First-principles data

formula & space group & theory & result \\
\hline
Cd3HgZnSe5 & Cm & r²SCAN & unit-cell volume 552.8 Å³; number of formula units Z 2 \\
ZrCu$_{2}$Ga & P4/mmm & PBEsol & unit-cell volume (Z = 1) 60.43 Å³ \\
NbCo & Pnma & MACE-MPA-0 (machine-learned potential) & unit-cell volume 115.9 Å³; number of atoms in the cell 8 \\
BaSr$_{2}$ & Cmcm & r²SCAN & unit-cell volume 720.2 Å³; number of formula units Z 4 \\
KOsF$_{6}$ & R$\bar{3}$m & SevenNet-l3i5 (machine-learned potential) & unit-cell volume (hexagonal axes, Z = 3) 392.2 Å³ \\
Fe$_{2}$GaSi & P4/mmm & MS-B86bl & unit-cell volume (Z = 1) 43.81 Å³ \\
rock-salt ZnO & Fm$\bar{3}$m & PBE & unit-cell volume (Z = 4) 81.65 Å³ \\
Ca$_{4}$Au$_{4}$Bi$_{3}$As & Imm2 & optB88-vdW & unit-cell volume (24 atoms) 624.9 Å³ \\
γ'-MoC & - & AM05 & unit-cell volume 81.52 Å³; number of formula units Z 4 \\
ReF$_{6}$ & P$\bar{3}$1m & r2SCAN+D3(BJ) & unit-cell volume (Z = 1) 94.77 Å³ \\
TaGaC & P4/nmm & r²SCAN & unit-cell volume 88.44 Å³; number of atoms in the cell 6; volume per atom 14.74 Å³ \\
YNi$_{2}$B$_{2}$C & I4/mmm & MS2 & unit-cell volume (Z = 2) 127.8 Å³ \\
Ag$_{5}$Sn$_{2}$ & P4/mmm & HSE06 & unit-cell volume 145.2 Å³; number of formula units Z 1 \\
Ca4Bi6O13 & Amm2 & r2SCAN+rVV10 & unit-cell volume 735.1 Å³; number of formula units Z 2 \\
TiWAsP & Imm2 & PBEsol & unit-cell volume 121.4 Å³; number of formula units Z 2; volume per atom 15.18 Å³ \\
HfZr$_{2}$N$_{4}$ & Pnma & r²SCAN & unit-cell volume 328.2 Å³; number of formula units Z 4; volume per atom 11.72 Å³ \\
1T-HfTe$_{2}$ & P$\bar{3}$m1 & r2SCAN+D4 & unit-cell volume (3 atoms) 94.44 Å³; volume per atom 31.48 Å³ \\
KTaO$_{3}$ & R$\bar{3}$ & LDA & unit-cell volume (hexagonal axes, Z = 6) 433.1 Å³; volume per atom 14.44 Å³ \\
WTaRh$_{6}$ & P$\bar{6}$m2 & r2SCAN+SOC & unit-cell volume (Z = 1) 113.8 Å³ \\
SrCaAu$_{2}$Ag$_{2}$ & C2/m & PBEsol & unit-cell volume (12 atoms) 281.1 Å³; volume per atom 23.42 Å³ \\
CuZnInSe$_{3}$ & Cm & PET-OMat-S+D3(BJ) (machine-learned potential) & unit-cell volume 285.2 Å³; number of formula units Z 2 \\
Ta$_{3}$C$_{2}$As$_{2}$ & P$\bar{3}$m1 & r²SCAN & unit-cell volume (7 atoms) 101.6 Å³ \\
Sr$_{3}$AlGaAs$_{4}$ & C2 & HSE06 & unit-cell volume (Z = 4) 972.8 Å³; volume per atom 27.02 Å³ \\
NbMoIr$_{3}$Co$_{3}$ & Pm & MACE-MPA-0 (machine-learned potential) & unit-cell volume 107.9 Å³; number of formula units Z 1; volume per atom 13.48 Å³ \\
TiVGe & I4/mmm & PET-OMat-S (machine-learned potential) & unit-cell volume 182.2 Å³; number of formula units Z 4 \\
Fe$_{3}$TaSe$_{5}$ & Pmm2 & r2SCAN+rVV10 & unit-cell volume 330.3 Å³; number of atoms in the cell 18 \\
LaAg$_{2}$Zn & R$\bar{3}$m & HSE06 & unit-cell volume (hexagonal axes, 12 atoms) 276.5 Å³; volume per atom 23.04 Å³ \\
Te$_{4}$O$_{11}$F$_{2}$ & C2/c & r²SCAN & unit-cell volume (68 atoms) 791.5 Å³ \\
YIrAl & P$\bar{6}$2m & LDA & unit-cell volume 164.3 Å³; number of atoms in the cell 9; volume per atom 18.25 Å³ \\
CdO$_{2}$Sr & R$\bar{3}$m, rhombohedral & vdW-DF2 & unit-cell volume (hexagonal axes, 12 atoms) 195.4 Å³ \\
MoP$_{2}$ & P6$_{3}$/mmc & r2SCAN+rVV10 & unit-cell volume 97.98 Å³; number of atoms in the cell 6 \\
TlYO$_{3}$ & R$\bar{3}$ & r²SCAN & unit-cell volume (hexagonal axes, 30 atoms) 434.4 Å³; volume per atom 14.48 Å³ \\